Simulation summary

orthorhombic Mg(NO<sub>3</sub>)<sub>2</sub> (Pca2<sub>1</sub>, orthorhombic) | r2SCAN + SOC | valence-band spin splitting: 0.00 meV | spin splitting of the conduction band: 0.00 meV
orthorhombic FrLi<sub>2</sub>Bi (Pmmn, orthorhombic) | r2SCAN + SOC | valence-band spin splitting: 0.00 meV | valence-band spin-splitting strength α<sub>v</sub>: 0.00 eV Å | spin splitting of the conduction band: 0.00 meV | conduction band spin splitting parameter α<sub>c</sub>: 0.00 eV Å
tetragonal BiAl₂S₄ (P4/nnc, tetragonal) | r2SCAN + SOC | valence-band spin splitting: 0.00 meV | valence-band spin-splitting strength α<sub>v</sub>: 0.00 eV Å | spin splitting of the conduction band: 0.00 meV | conduction band spin splitting parameter α<sub>c</sub>: 0.00 eV Å
triclinic Sn<sub>5</sub>O<sub>2</sub>(PO<sub>4</sub>)<sub>2</sub> (P-1, triclinic) | r2SCAN + SOC | valence-band spin splitting: 0.00 meV | valence-band spin-splitting strength α<sub>v</sub>: 0.00 eV Å | spin splitting of the conduction band: 0.00 meV | conduction band spin splitting parameter α<sub>c</sub>: 0.00 eV Å